DFT results

With r2SCAN+U, we obtain for MnVO4 in Imma (at 600 K) a lattice thermal conductivity of 6.0 W/m-K, a phonon thermal conductivity of the isotopically pure crystal of 6.0 W/m-K, a κL at 100 nm grain size of 5.0 W/m-K, a thermal diffusivity α (lattice only) of 1.7 mm²/s, a heat capacity at constant volume (Cv) of 3.57 MJ/(m³ K) and an anharmonic phonon linewidth as a percentage of phonon frequency (weighted by heat capacity) of 4.0.

Calculations on Ba2TaAs3 in Cmcm (at 300 K) with r2SCAN+rVV10 (remark: metallic, and in good metals electrons carry most of the heat; the lattice part leaves out scattering by electrons, so may be too high) yield a κ_lat (a axis) of 2.1 W/m-K, a κ_lat (b axis) of 2.0 W/m-K and a c-axis lattice thermal conductivity of 3.2 W/m-K.

With r2SCAN+rVV10, we obtain for Rb3TaS4 in Pnma (at 300 K) a lattice thermal conductivity of 0.33 W/m-K, a phonon thermal conductivity of the isotopically pure crystal of 0.33 W/m-K, a κL at 100 nm grain size of 0.31 W/m-K, a thermal diffusivity α (lattice only) of 0.27 mm²/s, a heat capacity at constant volume (Cv) of 1.23 MJ/(m³ K) and an anharmonic phonon linewidth as a percentage of phonon frequency (weighted by heat capacity) of 6.9.

Calculations on KMnBi in P4/nmm (at 300 K) with r2SCAN+rVV10 yield a lattice thermal conductivity of 2.7 W/m-K, a phonon thermal conductivity of the isotopically pure crystal of 2.7 W/m-K, a κL at 100 nm grain size of 1.7 W/m-K, a thermal diffusivity α (lattice only) of 2.1 mm²/s, a heat capacity at constant volume (Cv) of 1.32 MJ/(m³ K) and an anharmonic phonon linewidth as a percentage of phonon frequency (weighted by heat capacity) of 1.3.

Calculations on BiMgIrO6 in P-31c (at 600 K) with r2SCAN yield a κ_lat (a axis) of 3.0 W/m-K, a κ_lat (b axis) of 3.0 W/m-K and a c-axis lattice thermal conductivity of 1.4 W/m-K.

Calculations on SnWO4 in P2_1/c (at 300 K) with r2SCAN yield a lattice thermal conductivity of 1.6 W/m-K, a phonon thermal conductivity of the isotopically pure crystal of 1.6 W/m-K, a κL at 100 nm grain size of 1.3 W/m-K, a thermal diffusivity α (lattice only) of 0.72 mm²/s, a heat capacity at constant volume (Cv) of 2.19 MJ/(m³ K) and an anharmonic phonon linewidth as a percentage of phonon frequency (weighted by heat capacity) of 4.1.

Calculations on CoMn4O8 in C2/m (at 600 K) with r2SCAN+U yield a lattice thermal conductivity of 5.2 W/m-K, a phonon thermal conductivity of the isotopically pure crystal of 5.2 W/m-K, a κL at 100 nm grain size of 4.4 W/m-K, a thermal diffusivity α (lattice only) of 1.5 mm²/s, a heat capacity at constant volume (Cv) of 3.37 MJ/(m³ K) and an anharmonic phonon linewidth as a percentage of phonon frequency (weighted by heat capacity) of 3.1.

With r2SCAN, we obtain for Zn2SiSe4 in I-42m (at 600 K) a lattice thermal conductivity of 3.5 W/m-K, a phonon thermal conductivity of the isotopically pure crystal of 3.5 W/m-K, a κL at 100 nm grain size of 2.2 W/m-K, a thermal diffusivity α (lattice only) of 2.1 mm²/s, a heat capacity at constant volume (Cv) of 1.69 MJ/(m³ K) and an anharmonic phonon linewidth as a percentage of phonon frequency (weighted by heat capacity) of 2.5.

With r2SCAN, we obtain for Ti3GeO8 in C222 (at 600 K) a lattice thermal conductivity of 5.7 W/m-K, a phonon thermal conductivity of the isotopically pure crystal of 5.7 W/m-K, a κL at 100 nm grain size of 4.6 W/m-K, a thermal diffusivity α (lattice only) of 1.7 mm²/s, a heat capacity at constant volume (Cv) of 3.38 MJ/(m³ K) and an anharmonic phonon linewidth as a percentage of phonon frequency (weighted by heat capacity) of 6.1.

With r2SCAN, we obtain for CuMg2InS4 in I-42m (at 600 K) a lattice thermal conductivity of 3.6 W/m-K, a phonon thermal conductivity of the isotopically pure crystal of 3.6 W/m-K, a κL at 100 nm grain size of 2.3 W/m-K, a thermal diffusivity α (lattice only) of 2.0 mm²/s, a heat capacity at constant volume (Cv) of 1.83 MJ/(m³ K) and an anharmonic phonon linewidth as a percentage of phonon frequency (weighted by heat capacity) of 5.6.

Calculations on thiogallate-type CdAl2Se4 (at 600 K) with r2SCAN+rVV10 yield a κ_lat (a axis) of 2.2 W/m-K, a κ_lat (b axis) of 2.2 W/m-K and a c-axis lattice thermal conductivity of 2.3 W/m-K.

With r2SCAN+rVV10, we obtain for ZnBeTe2 in P-4m2 (at 600 K) a κ_lat (a axis) of 9.9 W/m-K, a κ_lat (b axis) of 9.9 W/m-K and a c-axis lattice thermal conductivity of 8.2 W/m-K.

With r2SCAN+U, we obtain for AgNi(SO4)2 in P-1 (at 300 K) a lattice thermal conductivity of 1.2 W/m-K, a phonon thermal conductivity of the isotopically pure crystal of 1.2 W/m-K, a κL at 100 nm grain size of 1.1 W/m-K, a thermal diffusivity α (lattice only) of 0.55 mm²/s and a heat capacity at constant volume (Cv) of 2.21 MJ/(m³ K).

With r2SCAN+rVV10, we obtain for TlHoTe2 in R-3m (at 300 K) a κ_lat (a axis) of 1.4 W/m-K, a κ_lat (b axis) of 1.4 W/m-K and a c-axis lattice thermal conductivity of 1.2 W/m-K.

With r2SCAN, we obtain for LaGeBO5 stillwellite in P3_1 (at 600 K) a lattice thermal conductivity of 2.1 W/m-K, a phonon thermal conductivity of the isotopically pure crystal of 2.2 W/m-K, a κL at 100 nm grain size of 1.9 W/m-K, a thermal diffusivity α (lattice only) of 0.72 mm²/s, a heat capacity at constant volume (Cv) of 2.98 MJ/(m³ K) and an anharmonic phonon linewidth as a percentage of phonon frequency (weighted by heat capacity) of 4.4.

With r2SCAN, we obtain for CdGeAsP in I2_12_12_1 (at 300 K) a lattice thermal conductivity of 8.3 W/m-K, a phonon thermal conductivity of the isotopically pure crystal of 8.4 W/m-K, a κL at 100 nm grain size of 3.2 W/m-K, a thermal diffusivity α (lattice only) of 5.2 mm²/s, a heat capacity at constant volume (Cv) of 1.60 MJ/(m³ K) and an anharmonic phonon linewidth as a percentage of phonon frequency (weighted by heat capacity) of 1.0.

With r2SCAN+U, we obtain for BaMgVF6 in P-31c (at 300 K) a κ_lat (a axis) of 2.1 W/m-K, a κ_lat (b axis) of 2.1 W/m-K and a c-axis lattice thermal conductivity of 1.7 W/m-K.

Calculations on Li2In2SiS6 in Cc (at 300 K) with r2SCAN yield a κ_lat (a axis) of 2.4 W/m-K, a κ_lat (b axis) of 1.6 W/m-K and a c-axis lattice thermal conductivity of 2.5 W/m-K.

Calculations on Ag3(CO3)2 in P-1 (at 300 K) with r2SCAN+rVV10 yield a lattice thermal conductivity of 1.4 W/m-K, a phonon thermal conductivity of the isotopically pure crystal of 1.4 W/m-K, a κL at 100 nm grain size of 1.3 W/m-K, a thermal diffusivity α (lattice only) of 0.62 mm²/s, a heat capacity at constant volume (Cv) of 2.25 MJ/(m³ K) and an anharmonic phonon linewidth as a percentage of phonon frequency (weighted by heat capacity) of 7.5.

With r2SCAN+rVV10, we obtain for Ag3TaSe2S2 in Cmm2 (at 300 K) a lattice thermal conductivity of 1.4 W/m-K, a phonon thermal conductivity of the isotopically pure crystal of 1.4 W/m-K, a κL at 100 nm grain size of 0.94 W/m-K, a thermal diffusivity α (lattice only) of 1.0 mm²/s, a heat capacity at constant volume (Cv) of 1.38 MJ/(m³ K) and an anharmonic phonon linewidth as a percentage of phonon frequency (weighted by heat capacity) of 3.4.

With r2SCAN, we obtain for post-perovskite NaZnF3 (at 300 K) a lattice thermal conductivity of 2.8 W/m-K, a phonon thermal conductivity of the isotopically pure crystal of 2.8 W/m-K, a κL at 100 nm grain size of 2.5 W/m-K, a thermal diffusivity α (lattice only) of 0.86 mm²/s, a heat capacity at constant volume (Cv) of 3.24 MJ/(m³ K) and an anharmonic phonon linewidth as a percentage of phonon frequency (weighted by heat capacity) of 5.5.

With r2SCAN, we obtain for SrTeO3 in P21/c (at 600 K) a κ_lat (a axis) of 0.93 W/m-K, a κ_lat (b axis) of 1.3 W/m-K and a c-axis lattice thermal conductivity of 1.2 W/m-K.

With r2SCAN+rVV10, we obtain for MgCdSeS in P3m1 (at 300 K) a κ_lat (a axis) of 10 W/m-K, a κ_lat (b axis) of 10 W/m-K and a c-axis lattice thermal conductivity of 6.9 W/m-K.

Calculations on CaMgSi in Pnma (at 300 K) with r2SCAN yield a κ_lat (a axis) of 5.8 W/m-K, a κ_lat (b axis) of 5.9 W/m-K and a c-axis lattice thermal conductivity of 5.3 W/m-K.